Simulation summary

SrCu2O3 (space group Cmmm, #65) by DFT (r2SCAN) -> T_MF 479 K, paramagnetic Curie–Weiss temperature -316 K
Ca2Cu(PO4)2 (space group C2/m, #12) by r2SCAN+U -> T_MF 43 K, paramagnetic Curie–Weiss temperature -44 K, energy width of the spin-wave spectrum 23 meV, maximum magnon velocity v_max 17 km s⁻¹
ZrCoZn2 (space group Cmcm) by DFT (r2SCAN) -> T_MF 247 K, maximum magnon velocity v_max 44 km s⁻¹
vanadium(III) oxybromide (space group Pmmn, #59) by r2SCAN+U+rVV10 -> T_MF 58 K, paramagnetic Curie–Weiss temperature -18 K, energy width of the spin-wave spectrum 19 meV, maximum magnon velocity v_max 9.3 km s⁻¹
PdPO4·H2O (space group C2/c, #15) by DFT (r2SCAN) -> T_MF 188 K, paramagnetic Curie–Weiss temperature -204 K, energy width of the spin-wave spectrum 95 meV, maximum magnon velocity v_max 57 km s⁻¹
Sc12AgAl3 (space group P4/mmm) by DFT (r2SCAN) -> T_MF 349 K, paramagnetic Curie–Weiss temperature 337 K, energy width of the spin-wave spectrum 660 meV
Sc6Sn2Si (space group P-62m) by DFT (r2SCAN) -> T_MF 1030 K, paramagnetic Curie–Weiss temperature 1020 K, energy width of the spin-wave spectrum 910 meV
Cr2SbS2 (space group P21/m) by DFT (r2SCAN) -> T_MF 576 K, paramagnetic Curie–Weiss temperature -340 K, energy width of the spin-wave spectrum 103 meV, maximum magnon velocity v_max 25 km s⁻¹
LaCoIn (space group Pnma) by DFT (r2SCAN) -> T_MF 305 K, energy width of the spin-wave spectrum 219 meV, maximum magnon velocity v_max 50 km s⁻¹
Ba2RhPt4Sb3 (space group P-4m2) by DFT (r2SCAN) -> T_MF 424 K, paramagnetic Curie–Weiss temperature 422 K
Rb2Cu(CO3)2 (space group C2/m) by r2SCAN+U -> T_MF 235 K, paramagnetic Curie–Weiss temperature -235 K, energy width of the spin-wave spectrum 121 meV, maximum magnon velocity v_max 91 km s⁻¹
NbNi4Pt (space group F-43m) by DFT (r2SCAN) -> T_MF 110 K, paramagnetic Curie–Weiss temperature 110 K